DFT results

crystal & symmetry & functional & remark & enthalpy of formation [eV per atom] \\
\hline
Al3Co3Ta2 & No. 99 & AM05 & doubtful: it includes the strain energy of another functional's geometry & -0.3 \\
Ca3SeTe2 & No. 194 & r2SCAN+rVV10 & - & -2.0 \\